- rhombohedral AuBaISr (#160): r2SCAN+rVV10 average net Bader charge per Ba atom 1.24 e, average net Bader charge per Sr atom 1.36 e, average net Bader charge per Au atom -1.72 e, average net Bader charge per I atom -0.88 e
- rhombohedral Cs₃I₈Tl₃V (#166): r2SCAN+U+rVV10 average net Bader charge per Cs atom 0.81 e, average net Bader charge per Tl atom 0.60 e, average net Bader charge per V atom 1.26 e, average net Bader charge per I atom -0.69 e
- monoclinic Br₃Sc₂ (#12): r2SCAN+rVV10 average net Bader charge per Br atom -0.72 e
- Ca3Zn4 (Cmcm): r2SCAN meta-GGA average net Bader charge per Ca atom 1.31 e, average net Bader charge per Zn atom -0.98 e
- hexagonal MoS₆W₂ (#187): r2SCAN+rVV10 average net Bader charge per W atom 1.46 e, average net Bader charge per Mo atom 1.31 e, average net Bader charge per S atom -0.70 e
- La3Ni2Zn4 (C2/m): r2SCAN meta-GGA average net Bader charge per La atom 1.36 e, average net Bader charge per Ni atom -0.92 e, average net Bader charge per Zn atom -0.56 e
- cubic As₃Mg₄ (#220): r2SCAN meta-GGA average net Bader charge per Mg atom 1.62 e, average net Bader charge per As atom -2.17 e
- Mg2PdIn (P4/mmm): r2SCAN meta-GGA average net Bader charge per Mg atom 1.55 e, average net Bader charge per Pd atom -2.03 e, average net Bader charge per In atom -1.06 e
- monoclinic Au₃Pd₄Y₂ (#12): r2SCAN meta-GGA average net Bader charge per Y atom 1.81 e, average net Bader charge per Pd atom -0.46 e, average net Bader charge per Au atom -0.59 e
- tetragonal As₃BiPd₄Sr₂ (#115): r2SCAN meta-GGA average net Bader charge per Sr atom 1.43 e, average net Bader charge per Pd atom -0.45 e, average net Bader charge per Bi atom 0.23 e, average net Bader charge per As atom -0.43 e
- C6H3N3O2S (P21/c): r2SCAN+rVV10 average net Bader charge per C atom 0.23 e, average net Bader charge per H atom 0.13 e, average net Bader charge per O atom -0.49 e, average net Bader charge per N atom -0.77 e, average net Bader charge per S atom 1.52 e
- orthorhombic Ag₂Ca₃Ga₂ (#57): r2SCAN meta-GGA average net Bader charge per Ca atom 1.35 e, average net Bader charge per Ag atom -0.99 e, average net Bader charge per Ga atom -1.03 e
- BaBi(BF4)F6 (Pnma): r2SCAN meta-GGA average net Bader charge per Ba atom 1.82 e, average net Bader charge per Bi atom 3.05 e, average net Bader charge per B atom 2.53 e, average net Bader charge per F atom -0.74 e
- tetragonal InRu₅Sc₂Si₂ (#127): r2SCAN meta-GGA average net Bader charge per Sc atom 1.65 e, average net Bader charge per Ru atom -1.04 e, average net Bader charge per In atom 0.36 e, average net Bader charge per Si atom 0.77 e
- cubic Br₆RhTl₂ (#225): r2SCAN+rVV10 average net Bader charge per Tl atom 0.75 e, average net Bader charge per Rh atom 0.81 e, average net Bader charge per Br atom -0.38 e
- tetragonal InMgNi₂ (#123): r2SCAN meta-GGA average net Bader charge per Mg atom 1.58 e, average net Bader charge per Ni atom -0.82 e, average net Bader charge per In atom 0.06 e
- trigonal CrCmTeO₆ (#163): r2SCAN+U average net Bader charge per Cr atom 1.89 e, average Bader charge of Cm 2.28 e, average net Bader charge per Te atom 3.42 e, average net Bader charge per O atom -1.26 e
- tetragonal Li₈N₂Se (#109): r2SCAN meta-GGA average net Bader charge per Li atom 0.85 e, average net Bader charge per N atom -2.50 e, average net Bader charge per Se atom -1.81 e
- monoclinic ordered AgTe₀.₅S₁.₅ (#15): r2SCAN meta-GGA average net Bader charge per Ag atom 0.51 e, average net Bader charge per Te atom 1.13 e, average net Bader charge per S atom -0.71 e
- triclinic Ag₂Rb₂S₃SeZr (#1): r2SCAN+rVV10 average net Bader charge per Rb atom 0.83 e, average net Bader charge per Ag atom 0.26 e, average net Bader charge per Zr atom 1.93 e, average net Bader charge per Se atom -0.97 e, average net Bader charge per S atom -1.04 e
- monoclinic Cl₈HgMn₂Sn (#10): r2SCAN+U+rVV10 average net Bader charge per Hg atom 0.97 e, average net Bader charge per Mn atom 1.47 e, average net Bader charge per Sn atom 1.37 e, average net Bader charge per Cl atom -0.66 e
- trigonal BiSb₂Y₃ (#164): r2SCAN+rVV10 average net Bader charge per Y atom 1.73 e, average net Bader charge per Bi atom -1.67 e, average net Bader charge per Sb atom -1.76 e
- tetragonal CaRh₂Y (#123): r2SCAN meta-GGA average net Bader charge per Ca atom 1.27 e, average net Bader charge per Y atom 1.59 e, average net Bader charge per Rh atom -1.43 e
- cubic CuGePdRu (#216): r2SCAN meta-GGA average net Bader charge per Ru atom -0.26 e, average net Bader charge per Pd atom -0.36 e, average net Bader charge per Cu atom 0.23 e, average net Bader charge per Ge atom 0.39 e